When Mg5ZnTe6 in P-31m, #162 (+2% [0001] uniaxial strain) is calculated with r²SCAN+rVV10, the E(ε) − E(0) is 2.827 meV atom⁻¹ and the σ (uniaxial, tension positive) is 1.776 GPa.